Computed values

r2SCAN predicts that La2Cu7Al12 in P-3 has an intraband plasma frequency of 3.98 eV, a root mean square (RMS) electron velocity on the Fermi surface of 5.74 ×10⁵ m/s, a ρλ of 19.5 ×10⁻¹⁶ Ω m², a lowest plasma frequency ω_p of 3.26 eV, a largest principal plasma frequency of 5.11 eV and a resistivity scaling figure of merit ρλ for the best axis of 12.7 ×10⁻¹⁶ Ω m².
r2SCAN+SOC gives MnIr3 in Pmmm a magnetic anisotropy constant K of 10.8 MJ/m³ and an anisotropy energy E_ani of 3.8 meV per magnetic atom.
r2SCAN with HSE06 band edges gives a calcium vacancy in petedunnite (CaZnSi2O6) in C2/c (remark: further charges may be stable) a spectral width of the emission at T = 300 K (e⁻ capture, initial q = -1) of 0.84 eV.
r2SCAN predicts that Sc5P4S in I4/m has a L* value of 68, an a* (CIELAB colour) of -2, a b* (CIELAB color) of 0.00 and a chroma in the CIE L*a*b* colour space of 2.
r2SCAN gives Y3Pd2Zn3 in P-62m a principal EFG component V_zz at the Zn site of 4.43 ×10²¹ V/m², an EFG asymmetry parameter η at the Zn site of 0.83, a Zn quadrupolar coupling constant C_Q (absolute value) of 13.1 MHz and a highest NQR transition frequency for Zn of 3.55 MHz.
r2SCAN shifted to the HSE06 gap+SOC predicts that KTl(HF2)2 in I422 has an ordinary index n_o at 589 nm (E ⊥ c) of 1.61 and a refractive index along the c axis at 589 nm of 1.60.
RPA@r2SCAN gives LiTlO in P6_3mc an energy difference ΔE with respect to the Pmmn phase of 89.53 meV per atom.
r2SCAN predicts that Sc3MnNi6Cu6 in R3 has a DOS within ~0.4 eV of E_F of 0.499 states/eV per atom, a degree of spin polarisation around E_F of -11.04 %, a largest atomic spin magnetic moment of 3.848 μB and a Sc2Ni3Cu3–Mn2Ni3Cu3 mixing energy (R32 endmembers as reference) of -4.374 meV per atom.